Computed values

| compound | case | theory | r2SCAN+U band gap (on-site term only, from r2SCAN linear response) [eV] |
|---|---|---|---|
| infinite-layer FeSrO2 | element: Fe | r²SCAN+U (U by linear response) | 1.30 |